{"formula": "Al3 Mg1 Pd4", "sg": "P4/mmm", "xc": "r2SCAN", "product of resistivity and electron mean free path along the least favourable axis [×10⁻¹⁶ Ω m²]": 9.14}
{"formula": "SrMgNi", "sg": "Immm", "xc": "r2SCAN", "product of resistivity and electron mean free path along the least favourable axis [×10⁻¹⁶ Ω m²]": 30.3}
{"formula": "Au1 Cu6 Pt5", "sg": "Cmmm", "xc": "r2SCAN", "product of resistivity and electron mean free path along the least favourable axis [×10⁻¹⁶ Ω m²]": 12.6}
{"formula": "Ba1 In4 Sn2", "sg": "P42/mnm", "xc": "r2SCAN", "product of resistivity and electron mean free path along the least favourable axis [×10⁻¹⁶ Ω m²]": 27.4}
{"formula": "Nb12NiAl3", "sg": "Pmmm", "xc": "r2SCAN", "product of resistivity and electron mean free path along the least favourable axis [×10⁻¹⁶ Ω m²]": 18.4, "transport spin polarization Pt [%]": 0.0}
{"formula": "Al1 V2 W3", "sg": "C2/m", "xc": "r2SCAN", "product of resistivity and electron mean free path along the least favourable axis [×10⁻¹⁶ Ω m²]": 22.6}
{"formula": "Ac1 Ba1 F8 Rb2", "sg": "I-4m2", "xc": "r2SCAN", "product of resistivity and electron mean free path along the least favourable axis [×10⁻¹⁶ Ω m²]": 487, "transport spin polarization Pt [%]": -100}
{"formula": "ScIr4Al3", "sg": "P4/mmm", "xc": "r2SCAN", "product of resistivity and electron mean free path along the least favourable axis [×10⁻¹⁶ Ω m²]": 33.1}
{"formula": "La2 P3 Rh4", "sg": "I-4m2", "xc": "r2SCAN", "product of resistivity and electron mean free path along the least favourable axis [×10⁻¹⁶ Ω m²]": 110}
{"formula": "Mg1 Y1 Zn3", "sg": "Cmcm", "xc": "r2SCAN", "product of resistivity and electron mean free path along the least favourable axis [×10⁻¹⁶ Ω m²]": 47.3}
{"formula": "Ge2 Pt1 Y3 Zn3", "sg": "P-62m", "xc": "r2SCAN", "product of resistivity and electron mean free path along the least favourable axis [×10⁻¹⁶ Ω m²]": 32.5}
{"formula": "Ni3 S8", "sg": "R-3", "xc": "r2SCAN", "product of resistivity and electron mean free path along the least favourable axis [×10⁻¹⁶ Ω m²]": 28.1, "transport spin polarization Pt [%]": 52}
{"formula": "Ge4 Sn2 Te7", "sg": "R-3m", "xc": "r²SCAN+rVV10", "product of resistivity and electron mean free path along the least favourable axis [×10⁻¹⁶ Ω m²]": 80.6}
{"formula": "MgNi3As2", "sg": "C2/m", "xc": "r2SCAN", "product of resistivity and electron mean free path along the least favourable axis [×10⁻¹⁶ Ω m²]": 31.9}
{"formula": "Mo1 W5", "sg": "C2/m", "xc": "r2SCAN", "product of resistivity and electron mean free path along the least favourable axis [×10⁻¹⁶ Ω m²]": 9.10}
{"formula": "TiRhIrIn", "sg": "I-4m2", "xc": "r2SCAN", "product of resistivity and electron mean free path along the least favourable axis [×10⁻¹⁶ Ω m²]": 88.1}